Calculated properties

According to r2SCAN+rVV10, Sb2SiSe7 in No. 4 has a unit cell volume (Z = 2) of 583.4 Å³ and a volume per atom of 29.17 Å³.
According to PET-MAD-S 1.6 (machine-learned potential), NbCuKN2 in No. 115 has a unit cell volume (Z = 1) of 85.56 Å³ and a volume per atom of 17.11 Å³.
According to PET-OMAD-S (machine-learned potential), SnWO4 in No. 123 has a unit cell volume of 62.92 Å³ and a number of formula units Z of 1.
According to DFT-PBEsol, B2Te5 in No. 87 has a unit cell volume of 356.0 Å³ and a number of atoms in the cell of 14.
At the HISS level, Bi3Co2MnS6 in No. 12 (remark: doubtful) shows a unit cell volume (24 atoms) of 490.5 Å³ and a volume per atom of 20.44 Å³.
At the PBE+D3(BJ) level, AlBNP in P-6m2 shows a unit cell volume (4 atoms) of 56.11 Å³.
At the DFT-PBEsol level, B2 IrAl in Pm-3m shows a unit cell volume of 26.75 Å³, a number of formula units Z of 1 and a volume per atom of 13.38 Å³.
According to DFT (r2SCAN), full-Heusler SnTiFe2 has a unit cell volume (16 atoms) of 230.7 Å³.
At the r2SCAN+rVV10 level, SnNa2Se3 in No. 12 shows a unit cell volume of 577.7 Å³ and a number of formula units Z of 4.
At the DFT (r2SCAN) level, Li2Cd3SiAs4 in C2 shows a unit cell volume (Z = 2) of 442.0 Å³ and a volume per atom of 22.10 Å³.
According to AM05, GaAuTe2 in No. 122 has a unit cell volume of 475.6 Å³, a number of formula units Z of 4 and a volume per atom of 29.73 Å³.
At the PBE+D3(BJ) level, CaAsTe3 in No. 148 shows a unit cell volume (hexagonal axes) of 978.7 Å³, a number of formula units Z of 6 and a volume per atom of 32.62 Å³.